First-principles data

compound  space group  theory  unit cell volume (hexagonal axes) [Å³]  number of formula units Z
RuCo2NiSi8  R3m, rhombohedral  DFT-PBE  485.6  3